Calculated properties

Q: What does r2SCAN+rVV10 give for KIn₂PaCl₈ (P2/m, monoclinic)?
A: The effective mass of holes along c* is 3.1 m_e, the hole effective mass along [010] is 6.2 m_e and the hole effective mass along the a axis is 20 m_e.

Q: What does DFT (r2SCAN) give for TlMgPS₄ (P2₁/m, monoclinic)?
A: The hole effective mass along [010] is 0.64 m_e, the hole effective mass at 2° from [101] is 7.5 m_e and the valence-band hole effective mass at an angle of 21° to a is 9.7 m_e.

Task: estimate the DFT (r2SCAN) result for monoclinic Li₂SnO₃.
Answer: hole effective mass along the c axis 2.0 m_e, m_h* (⊥ bc plane) 3.9 m_e and hole effective mass along [010] 4.4 m_e

Task: estimate the r2SCAN+rVV10 result for TeSe₂ (C2/m, monoclinic).
Answer: hole effective mass along [010] 0.24 m_e, effective hole mass along a direction tilted 11° from the normal to the a–b plane 0.36 m_e and valence-band hole effective mass at an angle of 11° to a 0.61 m_e

Q: What does r2SCAN+rVV10 give for Cs4AuI2Br (P2/m)?
A: The hole effective mass along [010] is 3.0 m_e, the hole effective mass at 4° from [101̄] is 3.6 m_e and the hole effective mass at 4° from [101] is 6.9 m_e.

Task: estimate the DFT (r2SCAN) result for BiSnTaO₆ (P3̄1c, trigonal).
Answer: hole effective mass in the ab plane 0.67 m_e and hole effective mass along the c axis 0.52 m_e

Task: estimate the r2SCAN+rVV10 result for Rb₂K₂OAt₂ (I4/mmm, tetragonal).
Answer: hole effective mass in the ab plane 1.6 m_e

Q: What does r2SCAN+rVV10 give for Cs₂LiRhCl₆ (P3̄m1, trigonal)?
A: The hole effective mass in the ab plane is 6.9 m_e and the hole effective mass along the c axis is 3.0 m_e.

Q: What does r2SCAN+rVV10 give for C₄H₁₅NO₁₂Si₅ (P2₁, monoclinic)?
A: The valence-band hole effective mass at an angle of 2° to c is 29 m_e, the hole effective mass along [010] is 34 m_e and the hole mass 2° off the bc-plane normal is 34 m_e.

Task: estimate the DFT (r2SCAN) result for Sr₂PdMoO₆ (C2/m, monoclinic).
Answer: hole effective mass along [010] 1.9 m_e and hole effective mass along the c axis 1.9 m_e

Q: What does DFT (r2SCAN) give for YGe₂NbO₈ (I4̄m2, tetragonal)?
A: The hole effective mass in the ab plane is 2.7 m_e and the hole effective mass along the c axis is 4.8 m_e.

Q: What does r2SCAN+rVV10 give for Ca₂MgAs₂ (Cmc2₁, orthorhombic)?
A: The hole effective mass along the c axis is 0.58 m_e, the hole effective mass along [010] is 0.86 m_e and the hole effective mass along the a axis is 1.4 m_e.